Computed values

r²SCAN predicts that NpAs2 (P4/nmm) has a largest site-resolved magnetic moment of 3.11 μB, a μ_0M_s of 0.00 T, an absolute DOS spin polarization at EF of 0.0 % and an E(lowest non-FM order) − E(FM) of -14 meV per magnetic atom. Experimentally, it has an ordered moment of 1.45 μB (single crystal, for Np, ferromagnetic phase below 18 K, moments along c, neutron diffraction).

vdW-DF-C09 predicts that antiperovskite Ca₃GeN has a calculated Eg of 0.0 eV.

r²SCAN gives ZrPd₂Zn (Pmmn, no. 59) a ρ of 9.53 g/cm³, an E_hull (compound itself excluded from the hull) of -19 meV per atom, a cohesive energy (E_coh) of 4.53 eV/atom and a DOS(EF) of 0.50 per eV per atom.

r²SCAN gives LaLuAl₂O₆ (Cm, no. 8) (no spin) a ρ of 7.35 g/cm³ and a cohesive energy (E_coh) of 6.81 eV/atom.